Computed values

CaAg2S2 (P-3m1, no. 164), (10-13) face | DFT-r2SCAN | surface energy 0.52 J/m^2
YCrUO6 (P-31c, no. 163) | r²SCAN+U | uranium 5f occupation number per atom 2.4 | uranium 5f band centre (filled states only, valence band top at zero) -2.51 eV | oxygen 2p occupation number per atom 4.7 | oxygen 2p band centre (filled states only, valence band top at zero) -2.96 eV
La3Mg2Pd6 (Im-3m, no. 229) | DFT-r2SCAN | atomic volume 21.4 Å³ per atom
trigonal Cs2PtC2(11-20) grown on wolframite InNbO4(010) | r²SCAN+rVV10 | ideal work of separation (W_sep) 0.97 J/m^2 | shortest interatomic distance across the interface 2.64 angstrom | interface dipole potential step ΔV -1.84 eV
PbTiO3 (C2/c, no. 15), Cl-for-O substitution (Cl_O), 8f site at (0.14, 0.22, 0.85), most favorable growth conditions for the defect | r²SCAN with HSE06 band edges | charge-state +1 formation energy (EF at the VB maximum) -1.42 eV | charge-state 0 formation energy (EF at the VB maximum) 1.68 eV | charge-state -1 formation energy (EF at the VB maximum) 5.25 eV
Cs2Ag2PdBr6 (C2/m, no. 12) | r²SCAN+rVV10 | hole eff. mass (b direction) 0.91 mₑ | mh* (3° from a*) 1.5 mₑ | hole band mass in a direction inclined at 3° to [001] 4.5 mₑ
K3LuB24 (Amm2) | DFT-r2SCAN | atomic volume 10.4 Å³ per atom
Cu2CdGeSe4 (Pc, no. 7) | DFT-r2SCAN | E_hull 15 meV atom⁻¹ | crystal binding energy relative to isolated atoms 3.26 eV per atom | density 5.63 g/cm3; vs experiment: Cu2CdGeSe4 (α, stannite type, I-42m): density 5.45 g/cm³
VPd2Ag (P4/mmm, no. 123) | DFT-HSE06 | bulk modulus B0 154 GPa
KTlHg2F8 (P2/m, no. 10) | DFT-r2SCAN | hole eff. mass (b direction) 4.0 mₑ | hole eff. mass (9° from [101]) 9.7 mₑ | mh* (24° from a) 33 mₑ
Rb2AuBi (Cmcm, no. 63), elements: metals | r²SCAN+rVV10 | minimum swap energy ΔE_swap over pairs of unlike atoms 0.97 eV
Ir2Si3Ge (Pm, no. 6) | DFT-PBEsol | longitudinal sound velocity vl (polycrystalline) 5.439 km s⁻¹ | S-wave velocity of the polycrystalline material 2.898 km s⁻¹ | ΘD (elastic) 384.6 K
amorphous Zr18.4Ta9.5Si3.8O68.3 | r²SCAN with HSE06's shift (remark: a learned potential made the glass) | computed Tauc optical gap 4.92 eV | refractive index at 633 nm 2.107
YAl3N4 (R3m) | DD-r²SCANH | computed band-gap energy 4.22 eV
Ba12SrAg5 (Immm) | DFT-r2SCAN | E_f -0.13 eV per atom
AlSe (P-6m2, no. 187) | r²SCAN and r²SCAN+rVV10 | ordinary index of refraction no (E ⊥ c) 2.538 | refractive index nc (E ∥ c) 2.224